Formula  Space group  Method  Crystal density [g cm⁻³]  ΔE vs. competing phases [meV per atom]  E$_{coh}$ [eV per atom]
BaCaNb4O8  P21/m  DFT-r2SCAN  5.98  23  6.64